Simulation summary

Q: What does DFT (r2SCAN) give for ordered In0.1875Ga0.75Al0.0625 (P4/mmm, No. 123)?
A: The energy above hull is 122 meV/atom, the cohesive energy is 2.68 eV/atom, the states at Fermi level is 0.39 per eV per atom, the unenhanced Sommerfeld coefficient is 0.92 mJ/(mol K²) and the density is 6.36 g/cm³.

Q: What does DFT (r2SCAN) give for Ag2Au8Si (Imm2, No. 44)?
A: The energy above hull is 37 meV/atom, the cohesive energy is 3.45 eV/atom, the states at Fermi level is 0.20 per eV per atom, the unenhanced Sommerfeld coefficient is 5.2 mJ/(mol K²), the density is 15.49 g/cm³ and the formation energy with spin-orbit coupling is -0.010 eV/atom.

Task: estimate the DFT (r2SCAN) result for CuGa2Pt9 (P4/mmm, No. 123).
Answer: energy above hull 38 meV/atom, cohesive energy 5.39 eV/atom, states at Fermi level 0.91 per eV per atom, unenhanced Sommerfeld coefficient 25.7 mJ/(mol K²), density 18.35 g/cm³ and formation energy with spin-orbit coupling -0.301 eV/atom

Q: What does DFT (r2SCAN) give for Nb2FeNi3 (P63/mmc)?
A: The energy above hull is 51 meV/atom, the cohesive energy is 5.40 eV/atom, the states at Fermi level is 0.93 per eV per atom, the unenhanced Sommerfeld coefficient is 13.08 mJ/(mol K²) and the density is 8.85 g/cm³.

Q: What does DFT (r2SCAN) give for AsErPd (Pnma, No. 62)?
A: The energy above hull is 3 meV/atom, the states at Fermi level is 0.015 per eV per atom, the unenhanced Sommerfeld coefficient is 0.09 mJ/(mol K²) and the density is 10.31 g/cm³.

Task: estimate the r2SCAN+U result for CuFe3O12Sr4 (Im-3m, No. 229).
Answer: energy above hull 41 meV/atom, states at Fermi level 0.33 per eV per atom, unenhanced Sommerfeld coefficient 15.6 mJ/(mol K²) and density 5.64 g/cm³

Q: What does DFT (r2SCAN) give for Ir2Ni2Rh7 (P-1, No. 2)?
A: The energy above hull is 32 meV/atom, the cohesive energy is 5.59 eV/atom, the states at Fermi level is 1.23 per eV per atom, the unenhanced Sommerfeld coefficient is 31.8 mJ/(mol K²), the density is 13.84 g/cm³ and the formation energy with spin-orbit coupling is 0.009 eV/atom.

Task: estimate the DFT (r2SCAN) result for HfMn2Pd8 (C2/m, No. 12).
Answer: energy above hull 47 meV/atom, cohesive energy 4.69 eV/atom, states at Fermi level 0.44 per eV per atom, unenhanced Sommerfeld coefficient 11.6 mJ/(mol K²), density 11.25 g/cm³ and formation energy with spin-orbit coupling -0.538 eV/atom

Task: estimate the r2SCAN+rVV10 result for Se4SnTa (C2/m, No. 12).
Answer: energy above hull 43 meV/atom, cohesive energy 4.42 eV/atom, states at Fermi level 0.43 per eV per atom, unenhanced Sommerfeld coefficient 6.06 mJ/(mol K²), density 6.80 g/cm³ and formation energy with spin-orbit coupling -0.645 eV/atom

Q: What does DFT (r2SCAN) give for Fe14GaMn (Cmmm, No. 65)?
A: The energy above hull is 37 meV/atom, the cohesive energy is 4.46 eV/atom, the states at Fermi level is 0.71 per eV per atom, the unenhanced Sommerfeld coefficient is 26.9 mJ/(mol K²) and the density is 7.87 g/cm³.

Task: estimate the DFT (r2SCAN) result for O16SrV4Y3 (P-4m2, No. 115).
Answer: energy above hull 81 meV/atom, cohesive energy 6.35 eV/atom, states at Fermi level 0.33 per eV per atom, unenhanced Sommerfeld coefficient 18.7 mJ/(mol K²) and density 4.08 g/cm³

Task: estimate the r2SCAN+rVV10 result for CrCuSe4Tl2 (C2/c, No. 15).
Answer: energy above hull 96 meV/atom, cohesive energy 3.34 eV/atom, states at Fermi level 0.27 per eV per atom, unenhanced Sommerfeld coefficient 5.12 mJ/(mol K²), density 6.82 g/cm³ and formation energy with spin-orbit coupling -0.383 eV/atom

Task: estimate the r2SCAN+rVV10 result for NaS3TlU (P2_1/m, No. 11).
Answer: energy above hull 41 meV/atom, cohesive energy 4.50 eV/atom, states at Fermi level 0.33 per eV per atom, unenhanced Sommerfeld coefficient 4.62 mJ/(mol K²), density 6.20 g/cm³ and formation energy with spin-orbit coupling -1.363 eV/atom

Q: What does r2SCAN+rVV10 give for Rb3TlPu3Se8 (R-3m)?
A: The energy above hull is 54 meV/atom, the cohesive energy is 3.97 eV/atom, the states at Fermi level is 0.64 per eV per atom, the unenhanced Sommerfeld coefficient is 22.5 mJ/(mol K²), the density is 6.18 g/cm³ and the formation energy with spin-orbit coupling is -1.462 eV/atom.

Q: What does DFT (r2SCAN) give for CuLuRbS3 (Cmcm, No. 63)?
A: The energy above hull is 39 meV/atom, the cohesive energy is 4.43 eV/atom, the states at Fermi level is 0.55 per eV per atom, the unenhanced Sommerfeld coefficient is 7.68 mJ/(mol K²) and the density is 4.81 g/cm³.

Task: estimate the r2SCAN+rVV10 result for Pt2S3 (R-3m, No. 166).
Answer: energy above hull 77 meV/atom, cohesive energy 4.69 eV/atom, states at Fermi level 0.21 per eV per atom, unenhanced Sommerfeld coefficient 2.45 mJ/(mol K²), density 8.97 g/cm³ and formation energy with spin-orbit coupling -0.396 eV/atom

Task: estimate the DFT (r2SCAN) result for CuPd4Ta (C2/m, No. 12).
Answer: energy above hull 26 meV/atom, cohesive energy 5.05 eV/atom, states at Fermi level 0.41 per eV per atom, unenhanced Sommerfeld coefficient 5.82 mJ/(mol K²), density 12.6 g/cm³ and formation energy with spin-orbit coupling -0.345 eV/atom

Q: What does DFT (r2SCAN) give for C3V2Zn3Zr4 (C2/c, No. 15)?
A: The energy above hull is 80 meV/atom, the cohesive energy is 5.52 eV/atom, the states at Fermi level is 0.47 per eV per atom, the unenhanced Sommerfeld coefficient is 13.3 mJ/(mol K²) and the density is 6.51 g/cm³.

Q: What does r2SCAN+rVV10 give for CaCdPb2Te4 (P2/m, No. 10)?
A: The energy above hull is 59 meV/atom, the cohesive energy is 3.27 eV/atom, the states at Fermi level is 0.006 per eV per atom, the unenhanced Sommerfeld coefficient is 0.112 mJ/(mol K²), the density is 6.96 g/cm³ and the formation energy with spin-orbit coupling is -0.745 eV/atom.

Task: estimate the DFT (r2SCAN) result for Mo4Cr (I4/m).
Answer: energy above hull 97 meV/atom, cohesive energy 5.10 eV/atom, states at Fermi level 0.40 per eV per atom, unenhanced Sommerfeld coefficient 4.70 mJ/(mol K²) and density 9.64 g/cm³

Task: estimate the DFT (r2SCAN) result for Hf2Ni2Ga (Cmmm).
Answer: energy above hull 65 meV/atom, cohesive energy 5.51 eV/atom, states at Fermi level 0.60 per eV per atom, unenhanced Sommerfeld coefficient 7.05 mJ/(mol K²), density 11.35 g/cm³ and formation energy with spin-orbit coupling -0.542 eV/atom

Q: What does r2SCAN+rVV10 give for S8SbTi3 (R-3m, No. 166)?
A: The energy above hull is 51 meV/atom, the cohesive energy is 4.67 eV/atom, the states at Fermi level is 0.26 per eV per atom, the unenhanced Sommerfeld coefficient is 7.3 mJ/(mol K²), the density is 3.43 g/cm³ and the formation energy with spin-orbit coupling is -1.153 eV/atom.

Q: What does DFT (r2SCAN) give for Sc2MoInC (P4/mmm)?
A: The energy above hull is 106 meV/atom, the cohesive energy is 5.24 eV/atom, the states at Fermi level is 0.47 per eV per atom, the unenhanced Sommerfeld coefficient is 5.50 mJ/(mol K²) and the density is 6.05 g/cm³.

Task: estimate the DFT (r2SCAN) result for CoN4Nb2Sr (Cmcm, No. 63).
Answer: energy above hull 47 meV/atom, cohesive energy 5.79 eV/atom, states at Fermi level 0.11 per eV per atom, unenhanced Sommerfeld coefficient 2.08 mJ/(mol K²) and density 6.87 g/cm³

Q: What does DFT (r2SCAN) give for Ir4RuY5 (P4/mmm, No. 123)?
A: The energy above hull is 25 meV/atom, the cohesive energy is 6.30 eV/atom, the states at Fermi level is 0.31 per eV per atom, the unenhanced Sommerfeld coefficient is 7.3 mJ/(mol K²), the density is 11 g/cm³ and the formation energy with spin-orbit coupling is -0.738 eV/atom.

Q: What does DFT (r2SCAN) give for PdY6Zn5 (Immm, No. 71)?
A: The energy above hull is 2 meV/atom, the cohesive energy is 3.49 eV/atom, the states at Fermi level is 0.70 per eV per atom, the unenhanced Sommerfeld coefficient is 19.9 mJ/(mol K²) and the density is 5.98 g/cm³.

Task: estimate the DFT (r2SCAN) result for Ca3Ge4Ru4 (I-43m, No. 217).
Answer: energy above hull 24 meV/atom, cohesive energy 4.83 eV/atom, states at Fermi level 0.35 per eV per atom, unenhanced Sommerfeld coefficient 9.0 mJ/(mol K²) and density 6.27 g/cm³

Task: estimate the DFT (r2SCAN) result for AuPdTaTi (P4mm, No. 99).
Answer: energy above hull 45 meV/atom, cohesive energy 5.47 eV/atom, states at Fermi level 0.42 per eV per atom, unenhanced Sommerfeld coefficient 4.00 mJ/(mol K²), density 13.38 g/cm³ and formation energy with spin-orbit coupling -0.447 eV/atom

Task: estimate the DFT (r2SCAN) result for AgInPdSc (F-43m, No. 216).
Answer: energy above hull 15 meV/atom, cohesive energy 3.94 eV/atom, states at Fermi level 0.52 per eV per atom, unenhanced Sommerfeld coefficient 4.88 mJ/(mol K²) and density 8.51 g/cm³

Q: What does DFT (r2SCAN) give for BaP4Pd2 (I4/mmm, No. 139)?
A: The energy above hull is 21 meV/atom, the cohesive energy is 4.16 eV/atom, the states at Fermi level is 0.24 per eV per atom, the unenhanced Sommerfeld coefficient is 3.92 mJ/(mol K²) and the density is 5.64 g/cm³.

Q: What does r2SCAN+rVV10 give for HfNbTe4 (P-3m1, No. 164)?
A: The energy above hull is 41 meV/atom, the cohesive energy is 4.63 eV/atom, the states at Fermi level is 0.38 per eV per atom, the unenhanced Sommerfeld coefficient is 5.34 mJ/(mol K²), the density is 7.50 g/cm³ and the formation energy with spin-orbit coupling is -0.720 eV/atom.

Q: What does r2SCAN+rVV10 give for CeCoCsS3 (Cmcm, No. 63)?
A: The energy above hull is 0.0 meV/atom, the cohesive energy is 4.82 eV/atom, the states at Fermi level is 0.36 per eV per atom, the unenhanced Sommerfeld coefficient is 5.10 mJ/(mol K²) and the density is 4.36 g/cm³.